Computed values

formula, symmetry, case, method, result
orthorhombic Sr3In9Sn2, #71, -, DFT-r2SCAN, Sn 5p orbital occupancy per atom 2.6; occupied Sn 5p band centre relative to EF -3.01 eV
orthorhombic BaGa2Ge2, #63, -, DFT-r2SCAN, unscreened free-electron (Drude) plasma energy 2.18 eV; lowest unscreened intraband plasma energy over electric-field directions 1.77 eV; lowest-energy plasmon 12.34 eV; solar absorptance αs (opaque) 48 %; T_lum (film thickness 10 nm) 15 %; width of the energy range where the principal components of Re ε differ in sign 0.00 eV
monoclinic Na2Ti6O13 (disodium hexatitanate), #12, -, DFT-r2SCAN, volumetric mass density 3.51 g/cm³; E_hull (compound itself excluded from the hull) -2 meV per atom; E_coh 6.36 eV per atom
tetragonal AgInSiS4, #82, at 300 K, DFT-r2SCAN, frequency below which phonons contribute 50% of κL 25 cm^-1; frequency below which phonons contribute 90% of κL 70 cm^-1